Calculated properties

| Formula | Space group | Functional | Result |
|---|---|---|---|
| Ra2Ca2Sb2O | I4/mmm | r²SCAN+rVV10 | zz component of the Sb electric-field-gradient tensor in its principal axis system 3.30 ×10²¹ V/m²; antimony electric field gradient (EFG) asymmetry parameter 0.00; unsigned quadrupole coupling constant (QCC) of Sb 43.4 MHz; maximum antimony nuclear quadrupole resonance (NQR) frequency 13.0 MHz; zz component of the O electric-field-gradient tensor in its principal axis system 0.119 ×10²¹ V/m²; oxygen electric field gradient (EFG) asymmetry parameter 0.00 |
| SrRhSb2 | Cmcm, orthorhombic | r²SCAN+rVV10 | zz component of the Sr electric-field-gradient tensor in its principal axis system 1.32 ×10²¹ V/m²; strontium electric field gradient (EFG) asymmetry parameter 0.13; unsigned quadrupole coupling constant (QCC) of Sr 9.76 MHz; maximum strontium nuclear quadrupole resonance (NQR) frequency 1.63 MHz; zz component of the Rh electric-field-gradient tensor in its principal axis system -3.58 ×10²¹ V/m²; rhodium electric field gradient (EFG) asymmetry parameter 0.20 |
| IrSiSe | P21/c | r²SCAN | zz component of the Si electric-field-gradient tensor in its principal axis system -7.29 ×10²¹ V/m²; silicon electric field gradient (EFG) asymmetry parameter 0.36; zz component of the Se electric-field-gradient tensor in its principal axis system 4.75 ×10²¹ V/m²; selenium electric field gradient (EFG) asymmetry parameter 0.86 |
| Pt3CuZn6 | P2_1/m, monoclinic | r²SCAN | zz component of the Cu electric-field-gradient tensor in its principal axis system -2.40 ×10²¹ V/m²; copper electric field gradient (EFG) asymmetry parameter 0.18; unsigned quadrupole coupling constant (QCC) of Cu 12.8 MHz; maximum copper nuclear quadrupole resonance (NQR) frequency 6.42 MHz |
| La3Y4In4 | Immm, orthorhombic | r²SCAN | zz component of the Y electric-field-gradient tensor in its principal axis system -4.50 ×10²¹ V/m²; yttrium electric field gradient (EFG) asymmetry parameter 0.27 |
| SrNiPdAs2 | I-4m2, tetragonal | r²SCAN | zz component of the Sr electric-field-gradient tensor in its principal axis system -1.22 ×10²¹ V/m²; strontium electric field gradient (EFG) asymmetry parameter 0.00; unsigned quadrupole coupling constant (QCC) of Sr 9.03 MHz; maximum strontium nuclear quadrupole resonance (NQR) frequency 1.51 MHz; zz component of the Ni electric-field-gradient tensor in its principal axis system 1.14 ×10²¹ V/m²; nickel electric field gradient (EFG) asymmetry parameter 0.00 |
| Eu2YTaO6 | P2_1/c, monoclinic | r²SCAN | zz component of the Ta electric-field-gradient tensor in its principal axis system -4.77 ×10²¹ V/m²; tantalum electric field gradient (EFG) asymmetry parameter 0.80; unsigned quadrupole coupling constant (QCC) of Ta 366 MHz; maximum tantalum nuclear quadrupole resonance (NQR) frequency 73.0 MHz |
| MgHgTe2 | C2/c | r²SCAN+rVV10 | zz component of the Mg electric-field-gradient tensor in its principal axis system -1.41 ×10²¹ V/m²; magnesium electric field gradient (EFG) asymmetry parameter 0.84; unsigned quadrupole coupling constant (QCC) of Mg 6.79 MHz; maximum magnesium nuclear quadrupole resonance (NQR) frequency 1.84 MHz; zz component of the Te electric-field-gradient tensor in its principal axis system 40.8 ×10²¹ V/m²; tellurium electric field gradient (EFG) asymmetry parameter 0.15 |
| WCoRu | Ima2 | r²SCAN | zz component of the Ru electric-field-gradient tensor in its principal axis system 5.12 ×10²¹ V/m²; ruthenium electric field gradient (EFG) asymmetry parameter 0.55; unsigned quadrupole coupling constant (QCC) of Ru 56.9 MHz; maximum ruthenium nuclear quadrupole resonance (NQR) frequency 16.2 MHz |
| Fr6PbF8 | R-3 | r²SCAN | zz component of the Fr electric-field-gradient tensor in its principal axis system -8.47 ×10²¹ V/m²; francium electric field gradient (EFG) asymmetry parameter 0.97; zz component of the Pb electric-field-gradient tensor in its principal axis system 0.98 ×10²¹ V/m²; lead electric field gradient (EFG) asymmetry parameter 0.00 |
| Fr2LaAgBr6 | Fm-3m, cubic | r²SCAN+rVV10 | zz component of the Fr electric-field-gradient tensor in its principal axis system 0.00 ×10²¹ V/m²; zz component of the Ag electric-field-gradient tensor in its principal axis system 0.00 ×10²¹ V/m²; zz component of the La electric-field-gradient tensor in its principal axis system 0.00 ×10²¹ V/m²; zz component of the Br electric-field-gradient tensor in its principal axis system 9.59 ×10²¹ V/m²; bromine electric field gradient (EFG) asymmetry parameter 0.00; unsigned quadrupole coupling constant (QCC) of Br 71.5 MHz |
| Ni2CoCl6 | C2/m, monoclinic | r²SCAN+U+rVV10 | zz component of the Ni electric-field-gradient tensor in its principal axis system 0.21 ×10²¹ V/m²; nickel electric field gradient (EFG) asymmetry parameter 0.81; unsigned quadrupole coupling constant (QCC) of Ni 0.813 MHz; maximum nickel nuclear quadrupole resonance (NQR) frequency 0.449 MHz; zz component of the Co electric-field-gradient tensor in its principal axis system 9.34 ×10²¹ V/m²; cobalt electric field gradient (EFG) asymmetry parameter 0.22 |
| Ta2NiB2 | P4/mbm, tetragonal | r²SCAN | zz component of the Ta electric-field-gradient tensor in its principal axis system 10.7 ×10²¹ V/m²; tantalum electric field gradient (EFG) asymmetry parameter 0.99; unsigned quadrupole coupling constant (QCC) of Ta 821 MHz; maximum tantalum nuclear quadrupole resonance (NQR) frequency 157 MHz; zz component of the Ni electric-field-gradient tensor in its principal axis system -2.56 ×10²¹ V/m²; nickel electric field gradient (EFG) asymmetry parameter 0.00 |
| Rb2BiF5 | Pnma | r²SCAN | zz component of the Rb electric-field-gradient tensor in its principal axis system -2.24 ×10²¹ V/m²; rubidium electric field gradient (EFG) asymmetry parameter 0.96; unsigned quadrupole coupling constant (QCC) of Rb 7.22 MHz; maximum rubidium nuclear quadrupole resonance (NQR) frequency 4.13 MHz; zz component of the Bi electric-field-gradient tensor in its principal axis system -17.0 ×10²¹ V/m²; bismuth electric field gradient (EFG) asymmetry parameter 0.47 |